Simulation summary

compound & space group & theory & intraband plasma frequency [eV] & rms electron group velocity at E$_F$ [×10⁵ m/s] & ρ$_{0λ}$ product [×10⁻¹⁶ Ω m²] & minimum plasma frequency [eV] & ω$_p$,max [eV] & ρ$_{0λ}$ along the best axis [×10⁻¹⁶ Ω m²] \\
\hline
Ti$_6$C$_2$O$_3$N & C2/m & DFT-r2SCAN & 5.09 & 4.81 & 9.83 & 2.81 & 5.99 & 7.35 \\
Fe$_2$Pd$_3$Cu & P4/mmm & DFT-r2SCAN & 6.37 & 5.59 & 8.41 & 6.23 & 6.44 & 7.47 \\
Hf$_3$CoIn & P2$_1$/m & DFT-r2SCAN & 2.93 & 3.05 & 19.0 & 1.72 & 4.01 & 10.6 \\
Au$_4$InP$_{10}$ & R3m & DFT-r2SCAN & 2.08 & 3.19 & 38.1 & 1.26 & 2.39 & 29.4 \\
LaRh$_2$As & Cmcm & DFT-r2SCAN & 3.10 & 4.15 & 23.1 & 2.44 & 3.94 & 14.9 \\
CoMn$_2$Ti$_2$S$_8$ & C2/m & DFT-r2SCAN & 1.80 & 3.02 & 50.0 & 1.27 & 2.46 & 28.8 \\
Ba$_2$NiPt$_6$Si & R-3m & DFT-r2SCAN & 2.54 & 3.71 & 30.8 & 1.11 & 3.01 & 22.8 \\
MnFe$_2$Se$_4$ & C2/m & DFT-r2SCAN & 0.48 & 1.60 & 390 & 0.09 & 0.71 & 202 \\
Ca$_3$SnBi$_4$ & Pmn2$_1$ & r²SCAN+rVV10 & 2.22 & 4.08 & 46.7 & 1.62 & 3.04 & 28.9 \\
La$_2$PtCuAu & P2$_1$/m & DFT-r2SCAN & 2.94 & 3.56 & 22.4 & 2.35 & 3.32 & 18.2 \\
Ba$_2$Mg$_5$Ag$_3$ & Ibam & DFT-r2SCAN & 3.41 & 4.26 & 20.7 & 2.99 & 3.61 & 18.2 \\
Sc2BiN & P4/nmm & DFT-r2SCAN & 1.57 & 4.29 & 91.3 & 1.43 & 1.63 & 85.0 \\